First-principles data

| compound | space group | case | theory | remark | result | measured |
|---|---|---|---|---|---|---|
| O10 P2 Sr1 V2 | Fdd2, No. 43 | at a temperature of 600 K | r2SCAN+U | - | lattice thermal conductivity 2.5 W/(m K); isotopically pure lattice thermal conductivity 2.5 W/(m K); lattice thermal conductivity in 100 nm grains 2.2 W/(m K); lattice thermal diffusivity 0.80 mm²/s; isochoric heat capacity 3.14 MJ/(m³ K); heat capacity weighted anharmonic linewidth percent of frequency 3.2 | - |
| K4 O4 Re1 | C2/m, No. 12 | - | r2SCAN shifted to the HSE06 gap | - | theoretical onset above band gap 0.10 eV; onset of direct absorption at 10 per μm 4.91 eV; direct absorption at 589 nm 0.11 per μm; efficiency of an ideal solar cell 0.5 μm thick by direct absorption 13.0 % | - |
| Cr1 In2 Se4 | Imma, No. 74 | - | PET-OMat-S (machine-learned potential) | - | energy of formation -0.48 eV per atom | - |
| SrMgAsBr | R-3m | - | r2SCAN+rVV10 shifted to the HSE06 gap | - | theoretical onset above band gap 0.57 eV; onset of direct absorption at 10 per μm 3.63 eV; direct absorption at 589 nm 0.00 per μm; efficiency of an ideal solar cell 0.5 μm thick by direct absorption 3.1 % | - |
| In1 Nb2 Ti3 | P4/mmm, No. 123 | - | r2SCAN with spin–orbit coupling | - | magnetic anisotropy constant -0.33 MJ/m³; magnetic anisotropy energy -0.075 meV per magnetic atom | - |
| Au1 Rh1 S2 | R-3m, No. 166 | holes | r2SCAN with spin–orbit coupling | The undoped crystal's own electrons and holes change the coefficient by 10 μV/K or more up to 10¹⁸ per cm³ at 600 K and up to 10¹⁹ at 900 K, and the second set's often at heavier doping and lower temperature too. Those values, of which some even have their sign reversed, hang on the gap, and on giving electrons and holes the same relaxation time. r2SCAN usually makes a gap too narrow. HSE06 gives these bands a gap of 1.53 eV | highest power factor over relaxation time (300 K) 25 ×10¹⁰ W/(m K² s); highest power factor over relaxation time (600 K) 54 ×10¹⁰ W/(m K² s); highest power factor over relaxation time (900 K) 87 ×10¹⁰ W/(m K² s) | - |
| Br8 K1 La2 Na1 | P2/m, No. 10 | - | r2SCAN+rVV10 | - | electron density of states mass 22 m_e; effective density of conduction states at 300 K 2.7e+21 per cm³; distance to the next conduction band 0.05 eV; hole mass 13 m_e; hole density of states mass 16 m_e; effective density of valence states at 300 K 1.6e+21 per cm³ | - |
| Ba1 Be1 F1 O4 P1 | Cc, No. 9 | - | r2SCAN with the gap of HSE06, with independent particles | - | highest principal refractive index at 1310 nm 1.64 | - |
| Ga2 La1 Ni1 | Cmmm, No. 65 | V_Ni^{0} defect, Ni-rich | r²SCAN | - | defect formation energy 1.46 eV | - |
| Pb1 Te4 Zn3 | P-43m, No. 215 | - | HSE06 | - | lowest optical phonon at the zone centre (negative if imaginary) 36.03 cm⁻¹ | - |
| Fe3 Mg1 Mn3 P4 | P-6m2, No. 187 | - | r²SCAN | - | field gradient Vzz (Mg) 0.01 ×10²¹ V/m²; field gradient Vzz (Mn) -4.53 ×10²¹ V/m²; field gradient's asymmetry (Mn) 0.07; quadrupole coupling size (Mn) 36.1 MHz; highest NQR line (Mn) 10.8 MHz; field gradient Vzz (Fe) 4.45 ×10²¹ V/m² | - |
| Na2CuRhF8 | C2/m | - | r2SCAN+U | - | site moments (Cu) 0.77 μB; site moments (Rh) 0.58 μB | - |
| SnSiF6 | C2/c | at 300 K | r²SCAN | - | lattice thermal conductivity within one 100 nm grain (a) 1.1 W/(m K); lattice thermal conductivity within one 100 nm grain (b) 0.78 W/(m K); lattice thermal conductivity within one 100 nm grain (c) 1.0 W/(m K) | - |
| Al1 Mo1 Ni1 Ti1 | Cmm2, No. 35 | - | PBEsol | doubtful: the cell and its end members may not have kept one structure | energy of mixing from Ti2MoNi and Al2MoNi in the P4/mmm structure -3.421 meV/atom | - |
| As1 Ca3 P1 | P21/c, No. 14 | - | r2SCAN+rVV10 | - | electrons per atom (filled shells, As 4s) 1.8; band centre from the valence band top (filled shells, As 4s) -9.76 eV; electrons per atom (filled shells, As 4p) 5.0; band centre from the valence band top (filled shells, As 4p) -1.66 eV; electrons per atom (filled shells, P 3p) 4.9; band centre from the valence band top (filled shells, P 3p) -1.35 eV | - |
| Cu3VSe4 (100) [P-43m] on a SrTiO3 (100) [Pm-3m] substrate | - | - | r2SCAN+rVV10 | - | shortest distance across 1.85 Å; interface dipole -0.698 eV | - |
| Mg6GaSi | Amm2 | - | r²SCAN | - | nearest neighbours (Mg–Ga) 2.80 Å; nearest neighbours (Mg–Si) 2.80 Å | - |
| C18H16N2 | P-1, No. 2 | - | r2SCAN with spin–orbit coupling | - | valence spin splitting 0.00 meV; valence spin splitting coefficient α 0.00 eV Å; conduction spin splitting 0.00 meV; conduction spin splitting coefficient α 0.00 eV Å | - |
| Al1 Mo1 Ni14 | P4/mmm, No. 123 | - | r²SCAN | - | log moment slope with log volume 1.06; hydrostatic bulk modulus 222 GPa | - |
| F5 Sr1 Ti1 | C2/c, No. 15 | under an applied pressure of 1.5 GPa | r²SCAN | - | lattice constant a 9.376 Å; lattice constant b 6.759 Å; lattice constant c 7.861 Å; density 3.385 g/cm³; mean distance to the nearest neighbour 2.011 Å; shortest distance from Sr to its first shell of neighbours 2.386 Å | - |
| alpha-PtO2 | P63mc, No. 186 | - | r2SCAN+rVV10 | - | energy of formation -0.60 eV per atom | PtO2 (phase not stated): formation enthalpy -134 kJ/mol (298 K) |
| Ag3 O4 V1 | C2/c, No. 15 | v_O^{0} defect, at (0.12, 0.27, 0.71), Wyckoff 8f, μ_O at the O-rich limit | r²SCAN | - | unrelaxed formation energy 3.85 eV; change of net moment 0.0 μB | - |
| ordered Ga0.2Al0.8N | Immm, No. 71 | uniaxial strain ε = -3% along [010] | r²SCAN | - | lowest optical phonon at the zone centre (negative if imaginary) 154.3 cm⁻¹; mean lattice thermal conductivity at 300 K 31.51 W/(m K); mean lattice thermal conductivity at 300 K with a single isotope of each element 31.74 W/(m K) | - |
| Al6 Os4 Si1 Zn1 | P1, No. 1 | - | r²SCAN | - | bulk modulus 210 GPa | - |